Computed values

BaSr3Ag (space group P21/m) | r2SCAN | formation enthalpy -0.08 eV per atom
LiScIrSb (space group #216) | r2SCAN+D3(BJ)-ATM | formation enthalpy -0.93 eV per atom
CrRh2Pt (space group I-4m2) | r2SCAN | formation enthalpy -0.20 eV per atom
TaVB2 (space group #38) | r2SCAN | formation enthalpy -0.87 eV per atom
Mn3Co2PtIr2 (space group #42) | PBEsol (remark: not the ground state) | formation enthalpy -0.09 eV per atom
LiGdNiSn (space group F-43m) | r2SCAN | formation enthalpy -0.57 eV per atom
KSeO4 (space group #2) | r2SCAN | formation enthalpy -1.05 eV per atom
FeIr2 (space group #71) | r2SCAN | formation enthalpy -0.05 eV per atom
Y4CuAg3Sn2 (space group #8) | PBEsol | formation enthalpy -0.50 eV per atom
PtSiCSn (space group Pmm2) | LDA (remark: doubtful: it includes the strain energy of another functional's geometry) | formation enthalpy 0.19 eV per atom
Sc11Ru4 (space group #225) | r2SCAN | formation enthalpy -0.41 eV per atom
CsTl2TiI6 (space group P1) | r2SCAN+U+rVV10 | formation enthalpy -0.96 eV per atom
GdRh (space group Pm-3m) | BEEF-vdW | formation enthalpy -0.81 eV per atom; vs experimental value: formation enthalpy -140 kJ/mol (298 K, high temperature calorimetry)
LaCrSi2 (space group Cmcm) | r2SCAN | formation enthalpy -0.60 eV per atom
V20PtSi4C7 (space group #35) | r2SCAN | formation enthalpy -0.49 eV per atom
Zr4AuC2As (space group #187) | r2SCAN | formation enthalpy -0.95 eV per atom
K2PrNpO6 (space group #225) | r2SCAN | formation enthalpy -2.78 eV per atom
Mn2N (space group #162) | r2SCAN+rVV10 | formation enthalpy -0.44 eV per atom
RbVO3 (space group #57) | r2SCAN | formation enthalpy -2.54 eV per atom
RbKZnGe (space group #38) | SevenNet-0+D3(BJ) (machine-learned potential) | formation enthalpy -0.11 eV per atom
K2Te2 (space group #194) | HSE06 | formation enthalpy -0.96 eV per atom
rock-salt HfC (space group #225) | r2SCAN | formation enthalpy -1.18 eV per atom; vs experimental value: formation enthalpy -55 kcal/mol (cubic face-centered)
TiFeCuIn (space group #216) | AM05 (remark: not the ground state) | formation enthalpy -0.04 eV per atom
C22H42 (space group P-1) | r2SCAN+rVV10 | formation enthalpy -0.13 eV per atom
Ag2CdSiTe4 (space group #121) | HSE06 | formation enthalpy -0.28 eV per atom
ZrTiPd2Cu2In2 (space group #115) | r2SCAN | formation enthalpy -0.47 eV per atom
Cu4P (space group #121) | r2SCAN | formation enthalpy 0.01 eV per atom
TiNi5 (space group #65) | AM05 (remark: doubtful: it includes the strain energy of another functional's geometry) | formation enthalpy -0.31 eV per atom
Ba2SrCaTe4 (space group #10) | r2SCAN+rVV10 | formation enthalpy -2.03 eV per atom
ErMnNi4 (space group #216) | r2SCAN | formation enthalpy -0.36 eV per atom
TiMn3 (space group #8) | r2SCAN | formation enthalpy -0.08 eV per atom
Ce2ZrO6 (space group P21/m) | r2SCAN | formation enthalpy -3.68 eV per atom